With r2SCAN, we obtain for Fe3N in C2221 a magnetic moment of 0.00 μB per formula unit. Calculations on trigonal Mg8AlO in P-3m1 with r2SCAN yield a total spin moment of 0.00 μB per formula unit. With r2SCAN, we obtain for orthorhombic NaHoCd2O4 in Cmmm (remark: 4f moments left out) a net magnetic moment of 0.00 μB per formula unit. With r2SCAN+rVV10, we obtain for Na2BaO2 in P-3m1 a total magnetic moment of 0.00 μB per formula unit.